Computed values

compound	symmetry	functional	result
HgMgSe2	Pmc21	DFT-r2SCAN	cell volume V (8 atoms) 222.9 Å³
Ca3Mg21Mn4O32	Cmmm	DFT-HSE06	cell volume V (Z = 2) 1231 Å³
Mg2In2I3BrCl2	Fmmm	DFT-PBEsol	cell volume V 1222 Å³; number of atoms in the cell 40
rhombohedral K2Sn2O3	-	DFT-r2SCAN	cell volume V (hexagonal axes) 446.9 Å³; number of atoms in the cell 21; volume per atom 21.28 Å³
Sr2ScPuO6	P21/c	DFT-r2SCAN	cell volume V 283.4 Å³; number of formula units Z 2
NdN	Fm-3m	HSEsol	cell volume V 133.4 Å³; number of formula units Z 4
PbCdSeTe	R3m	DFT-PBE	cell volume V (hexagonal axes, Z = 3) 351.1 Å³
Cs3Au2F	Cmcm	DFT-r2SCAN	cell volume V (Z = 4) 955.9 Å³; volume per atom 39.83 Å³
Cs3NaPd2H4	Amm2	DFT-PBEsol	cell volume V 478.6 Å³; number of formula units Z 2
Sr8PtIn2	C2/m	DFT-r2SCAN	cell volume V (Z = 2) 848.8 Å³
NbAl3CN3	P3m1	DFT-r2SCAN	cell volume V (8 atoms) 75.45 Å³; volume per atom 9.432 Å³
CaLaPd	Cmcm	vdW-DF-cx	cell volume V (12 atoms) 360.6 Å³
CdZn2O3	I-4m2	DFT-PBEsol	cell volume V 156.7 Å³; number of atoms in the cell 12
La2NiSiTe6	P4/mmm	DFT-r2SCAN	cell volume V (Z = 1) 288.0 Å³; volume per atom 28.80 Å³
Cs2Zn3N2S	Cc	DFT-r2SCAN	cell volume V 799.0 Å³; number of atoms in the cell 32
Y7ScO12	C2/c	DFT-r2SCAN	cell volume V 1162 Å³; number of atoms in the cell 80; volume per atom 14.53 Å³